Formula	Space group	experiment	Functional	Remark	Result
OsPbSc$_2$	No. 123	-	r²SCAN	-	density 9.75 g/cm³; cohesive energy 5.27 eV/atom; states at Fermi level 0.25 per eV per atom
Ag$_4$Zn	No. 198	-	r²SCAN	-	density 9.82 g/cm³; energy above competing phases 18 meV/atom; cohesive energy 2.59 eV/atom; states at Fermi level 0.31 per eV per atom
Cd$_3$Pt$_5$	No. 123	-	r²SCAN	-	density 16.49 g/cm³; energy above competing phases 16 meV/atom; cohesive energy 4.26 eV/atom; states at Fermi level 0.64 per eV per atom
KSrSi2O6	Fm-3m	-	r²SCAN	-	density 4.76 g/cm³; energy above competing phases 398 meV/atom; cohesive energy 5.37 eV/atom; states at Fermi level 0.38 per eV per atom
Ca$_2$O$_4$Si	No. 227	Ca2O4Si (belite): density 3.28 g/cm³	r²SCAN	-	density 3.38 g/cm³; energy above competing phases 231 meV/atom; cohesive energy 5.98 eV/atom
CrN$_2$	No. 194	-	r²SCAN	-	density 5.69 g/cm³; energy above competing phases 235 meV/atom; cohesive energy 4.70 eV/atom
ilmenite-type O$_3$TiZn	-	density 5.12 g/cm³ (298 K)	r²SCAN	-	density 5.20 g/cm³; energy above competing phases 9 meV/atom; cohesive energy 5.59 eV/atom
amorphous SiO$_2$-Al$_2$O$_3$-B$_2$O$_3$ (molar ratio 89.5:6.6:3.9)	-	-	r2SCAN+rVV10	a learned potential made the glass; the cells have voids	density 2.19 g/cm³
Al$_2$CuTi$_3$	No. 156	-	r²SCAN	-	density 4.540 g/cm³; mean distance to the nearest neighbour 2.733 Å; lattice constant a 2.894 Å; lattice constant c 13.17 Å; mean distance from the Ti site to its 12 nearest neighbours 2.827 Å
MnFeGaO4	Imma	-	r2SCAN+U	-	density 5.30 g/cm³; energy above competing phases 8 meV/atom
As$_2$Mn	No. 205	-	r²SCAN	-	density 6.10 g/cm³; energy above competing phases 45 meV/atom; cohesive energy 3.24 eV/atom; states at Fermi level 0.17 per eV per atom
ordered In$_{0.875}$Al$_{0.125}$Sb	No. 216	-	r2SCAN+rVV10	-	density 5.52 g/cm³; energy above competing phases 5 meV/atom; cohesive energy 2.99 eV/atom
amorphous Al$_2$O$_3$-Ta$_2$O$_5$-SiO$_2$ (molar ratio 62.6:24.3:13.1)	-	-	a learned potential	-	density 4.442 g/cm³; number density 78.050 atoms/nm³; mean coordination of the cations 4.704
ordered Ta$_{0.5}$Nb$_{0.5}$O$_2$	No. 12	-	r²SCAN	-	density 6.90 g/cm³; energy above competing phases 58 meV/atom; cohesive energy 7.11 eV/atom
Al$_8$Ba$_4$O$_{15}$	No. 182	-	r²SCAN	-	density 4.07 g/cm³; energy above competing phases 26 meV/atom; cohesive energy 6.16 eV/atom
As$_3$Cs$_{20}$F$_8$RhS$_{16}$	No. 38	-	HSEsol	-	density 3.59 g/cm³; energy above competing phases 86 meV/atom